{"compound": "Ag4SiGeSe2Te4", "space_group": "#8", "method": "r²SCAN", "volume of the conventional unit cell [Å³]": 692.6, "number of formula units Z": 2}
{"compound": "CaMg2PdPt", "space_group": "#63", "method": "PBEsol", "conventional cell volume [Å³]": 406.3, "number of atoms in the cell": 20, "volume per atom [Å³]": 20.32}
{"compound": "Pd3In2Ge", "space_group": "#191", "method": "LDA", "unit-cell volume [Å³]": 112.5, "number of formula units Z": 1, "volume per atom [Å³]": 18.74}
{"compound": "Pd2Se3", "space_group": "#60", "method": "r²SCAN", "volume of the unit cell [Å³]": 395.0, "number of formula units Z": 4}
{"compound": "CdGaAsSe", "space_group": "#160", "method": "LDA", "unit cell volume (hexagonal axes) [Å³]": 295.9, "number of formula units Z": 3}
{"compound": "YPdGe", "space_group": "#59", "method": "r²SCAN", "unit cell volume [Å³]": 466.6, "number of formula units Z": 8}
{"compound": "Y3Sb2S", "space_group": "#164", "method": "MACE-MPA-0 (machine-learned potential)", "unit cell volume (6 atoms) [Å³]": 161.8, "volume per atom [Å³]": 26.96}
{"compound": "delta-YH2", "space_group": "Fm-3m", "method": "PET-OMAD-S (machine-learned potential)", "unit-cell volume (12 atoms) [Å³]": 136.7}
{"compound": "Mn6SiGeC2", "space_group": "#121", "method": "r²SCAN", "cell volume V (20 atoms) [Å³]": 229.5, "volume per atom [Å³]": 11.47}
{"compound": "ScNi2Sb", "space_group": "#225", "method": "SevenNet-0 (machine-learned potential)", "unit-cell volume [Å³]": 241.8, "number of formula units Z": 4}
{"compound": "Ni7Al", "space_group": "#225", "method": "SevenNet-0 (machine-learned potential)", "cell volume [Å³]": 346.4, "number of formula units Z": 4}
{"compound": "LaCdGa2Al", "space_group": "I-4m2", "method": "r²SCAN", "volume of the conventional unit cell [Å³]": 213.7, "number of atoms in the cell": 10}